non-crystalline Zr$_{79}$B$_{13}$Si$_8$
functional: r2SCAN
remark: a learned potential made the glass
harmonic vibrational heat capacity per unit mass at 100 K: 0.202 J/g·K
harmonic vibrational heat capacity per unit mass at 150 K: 0.250 J/g·K
harmonic vibrational heat capacity per unit mass at 200 K: 0.276 J/g·K
harmonic vibrational heat capacity per unit mass at 250 K: 0.292 J/g·K
harmonic vibrational heat capacity per unit mass at 300 K: 0.302 J/g·K
harmonic vibrational heat capacity per unit mass at 400 K: 0.313 J/g·K

Hg2Cd4S3Se3 (space group P3m1)
functional: SCAN0
calculated VBM–CBM gap: 1.73 eV

cubic Ca$_2$AuSb (space group Fm$\bar{3}$m), $\mathrm{V_{Au}}$ defect
functional: HSE06
E(1+/0) - E$_{VBM}$: 0.36 eV
donor ionization energy (1+/0): 0.00 eV

rhombohedral HgIn (11$\bar{2}$0)/cubic CdS (100) stack
functional: r²SCAN+rVV10 with HSE06 band edges
remark: this method failed a lab check: a barrier's change between two metals on one substrate
electron barrier height: 0.23 eV
hole barrier height: 1.88 eV

monoclinic CsRhNpS$_3$ (space group P2$_1$/m)
functional: r²SCAN+rVV10
largest local spin moment inside an integration sphere: 3.16 μB

trigonal LiYCd$_2$Te$_4$ (space group P$\bar{3}$m1)
functional: r²SCAN+rVV10
volume per atom: 31.8 Å³ per atom

orthorhombic K$_2$InCl$_5$·H$_2$O (space group Pnma)
functional: r2SCAN
remark: has imaginary modes; without LO-TO splitting
ω$_{max}$(Γ): 3474 cm⁻¹

60Ta$_2$O$_5$–23La$_2$O$_3$–17Al$_2$O$_3$ glass (mol%)
functional: r²SCAN+rVV10
remark: a learned potential made the glass
harmonic vibrational heat capacity per unit mass at 100 K: 0.139 J/g·K
harmonic vibrational heat capacity per unit mass at 150 K: 0.203 J/g·K
harmonic vibrational heat capacity per unit mass at 200 K: 0.253 J/g·K
harmonic vibrational heat capacity per unit mass at 250 K: 0.292 J/g·K
harmonic vibrational heat capacity per unit mass at 300 K: 0.321 J/g·K
harmonic vibrational heat capacity per unit mass at 400 K: 0.359 J/g·K

monoclinic InGaZnO$_4$ (space group P2/m), $\mathrm{N_{O}}$-$\mathrm{V_{In}}$ pair, chemically ordered alloy
functional: r2SCAN
remark: N_O–v_In(+2) may not be converged; the host may rearrange around N_O(+2); the host may rearrange around v_In(0)
pair binding energy ($\mathrm{N_{O}}^{••}$ + $\mathrm{V_{In}}^{×}$ → ($\mathrm{N_{O}}$–$\mathrm{V_{In}}$)$^{••}$, energy cost of separating the pair): 5.90 eV

tetragonal ZrFeBC (space group P4/nmm)
functional: MACE-MPA-0 (machine-learned potential)
remark: not the ground state
shear modulus (VRH average): 93.14 GPa
Young's modulus (Voigt–Reuss–Hill average): 239.2 GPa
elastic stiffness coefficient c$_{11}$: 294.0 GPa
elastic stiffness coefficient c$_{12}$: 146.3 GPa
elastic stiffness coefficient c$_{13}$: 108.9 GPa
elastic stiffness coefficient c$_{33}$: 346.4 GPa

tetragonal Mg$_2$TiRh$_4$Ga (space group P4/mmm)
functional: r2SCAN
EFG V$_{zz}$ (Ti): -0.05 ×10²¹ V/m²
EFG asymmetry parameter η at the Ti site: 0.00
unsigned quadrupole coupling constant (QCC) of Ti: 0.302 MHz
highest zero-field quadrupole resonance frequency of the Ti nuclei: 0.065 MHz
EFG V$_{zz}$ (Rh): -2.82 ×10²¹ V/m²
EFG asymmetry parameter η at the Rh site: 0.99

hexagonal HoPdIn (space group P$\bar{6}$2m)
functional: r2SCAN
position of the reflectivity dip: 570 nm
reflectivity at the dip wavelength: 46 %

orthorhombic NbPb$_2$ (space group Fddd)
functional: HSE06
volume per atom: 23.9 Å³ per atom

D022 TiAl3 (space group I4/mmm), dilute As solute
functional: r2SCAN
remark: it replaces Al; with a chemical potential of -0.31 eV for the replaced atom
heat of solution with respect to the pure elemental solute: -0.50 eV

tetragonal LiGdSe$_2$ (space group I4$_1$/amd)
functional: r2SCAN
volume per atom: 24.0 Å³ per atom

PuTe (space group Fm-3m), (110) surface, 6.5 Å film
functional: r2SCAN
work function φ: 2.83 eV

rock-salt MgO (100) covered by rhombohedral KLaTe$_2$ (10$\bar{1}$4)
functional: r²SCAN+rVV10
interface separation energy: 0.415 J/m2
shortest distance across the interface: 2.46 angstrom
interface dipole Δ: 0.714 eV

orthorhombic ordered Rb$_{0.5}$Na$_{0.5}$Mg$_{0.25}$Zn$_{0.75}$As (space group Fmm2), under an applied pressure of 3 GPa
functional: LDA
volume per atom: 21.5 Å³ per atom

orthorhombic In$_7$P$_3$AsSb$_3$ (space group Imm2)
functional: PET-OMAD-S (machine-learned potential)
E$_{form}$: 0.02 eV atom⁻¹

tetragonal ScPt$_2$Zn (space group I4/mmm), -1.5% uniaxial strain parallel to [100]
functional: LDA
volume per atom: 14.9 Å³ per atom

Pb4Y3BiO14 (space group R-3m)
functional: r2SCAN
conduction-band effective mass parallel to the ab plane: 0.67 m0
c-axis electron effective mass: 0.48 m0

monoclinic Ba$_2$P$_2$S$_6$ (space group P2$_1$/c), p-type carriers
functional: HSE06+SOC
Seebeck coefficient S at T = 300 K and doping concentration 1e+18 cm⁻³: 700 μV/K
Seebeck coefficient S at T = 300 K and doping concentration 1e+19 cm⁻³: 502 μV/K
Seebeck coefficient S at T = 300 K and doping concentration 1e+20 cm⁻³: 307 μV/K
Seebeck coefficient S at T = 300 K and doping concentration 1e+21 cm⁻³: 127 μV/K

BaAgScTe3 (space group P21/m), (10-1) surface, ending in Ba over Te, from the bulk band edges
functional: r²SCAN+rVV10
E$_{vac}$ − E$_{VBM}$: 2.81 eV

Ba3CaGe2 (space group Ibam)
functional: HSE06
calculated VBM–CBM gap: 0.33 eV

GaBr2 (space group C2/m)
functional: evGW0@PBEsol
calculated E$_g$ (direct): 4.480 eV
optical transition energy (median): 9.024 eV

GdCuO2 (space group R-3m)
functional: r2SCAN
electron density-of-states effective mass: 2.3 m0
electron effective density of states (Nc) at 300 K: 8.6e+19 cm⁻³
gap to the next-higher conduction band in the same spin channel: 0.09 eV
hole mass: 3.5 m0
hole DOS effective mass: 13 m0
valence band effective density of states N$_v$ at 300 K: 1.2e+21 cm⁻³

rhombohedral CuInS$_2$ (space group R3m), electrons in the conduction band
functional: HSE06+SOC
peak τ-scaled power factor σS²/τ at 300 K: 1.3 ×10¹⁰ W/(m K² s)
peak τ-scaled power factor σS²/τ at 600 K: 3.9 ×10¹⁰ W/(m K² s)
peak τ-scaled power factor σS²/τ at 900 K: 7.1 ×10¹⁰ W/(m K² s)

monoclinic PbTiO$_3$ (space group C2/c), $\mathrm{H_{i}}$ defect, in the growth environment that most promotes this defect
functional: r²SCAN with HSE06 band edges
formation energy in the -1 charge state with the Fermi level at the valence band maximum: 4.23 eV

trigonal TaMo$_2$SiC$_4$ (space group P3m1)
functional: HSE06
calculated VBM–CBM gap: 0.00 eV

zinc-blende BP
functional: HSE06+BSE
reflectivity at 589 nm: 27.69 %
refractive index at 589 nm: 3.222
expt.: refractive index = 3

tetragonal BaRuInP (space group P4/nmm)
functional: r²SCAN+rVV10
position of the reflectivity dip: 390 nm
reflectivity at the dip wavelength: 34 %

monoclinic RbSrPSe$_4$ (space group P2$_1$/m)
functional: r²SCAN+rVV10 shifted to the HSE06 gap
calculated absorption threshold measured from the band-gap energy: 0.40 eV
direct optical absorption onset E$_{onset}$ at 10 μm⁻¹: 3.48 eV
α at 589 nm (direct transitions only): 0.00 per μm
ideal solar cell efficiency for a 0.5 μm thick absorber with direct absorption only: 5.9 %